DFT (r2SCAN) run on TiW7 [P4/mmm, no. 123] finished: unit cell volume = 127.1 Å³, number of formula units Z = 1
r2SCAN+rVV10 run on Fr2AgScBr6 [Fm-3m, no. 225] finished: unit cell volume (40 atoms) = 1316 Å³, volume per atom = 32.91 Å³
DFT (r2SCAN) run on FeNi2 [I41/amd] finished: unit cell volume = 262.3 Å³, number of atoms in the cell = 24
DFT (PBEsol) run on RuGe [F-43m, no. 216] finished: unit cell volume (8 atoms) = 159.2 Å³